First-principles data

According to DFT-r2SCAN, tetragonal CaCu$_{4}$Al$_{2}$ in I4/mmm has a volume of the conventional unit cell (14 atoms) of 207.8 Å³.
According to DFT (LDA), WC in Fm-3m has a volume of the unit cell of 80.63 Å³ and a number of atoms in the cell of 8.
At the DFT-PBEsol level, MgNi2Al in P4/mmm shows a unit cell volume of 50.81 Å³ and a number of atoms in the cell of 4.
According to SOGGA11, orthorhombic SrAlZn$_{2}$Ga in Imm2 has a unit cell volume (10 atoms) of 223.1 Å³ and a volume per atom of 22.31 Å³.
According to DFT (LDA), graphite (C) in P6$_{3}$/mmc has a conventional cell volume of 34.37 Å³, a number of atoms in the cell of 4 and a volume per atom of 8.593 Å³.
According to r2SCAN+rVV10, tetragonal Sr$_{2}$HfSnO$_{6}$ in P4/mmm has a unit cell volume (Z = 1) of 135.7 Å³.
According to MACE-MPA-0 (machine-learned potential), rhombohedral Ba$_{4}$CaS$_{5}$ in R$\bar{3}$m has a unit-cell volume (hexagonal axes, 30 atoms) of 947.9 Å³ and a volume per atom of 31.60 Å³.
At the HSE12 level, Zn5MnPt6 in Immm (remark: not the ground state) shows a volume of the unit cell (24 atoms) of 346.0 Å³ and a volume per atom of 14.41 Å³.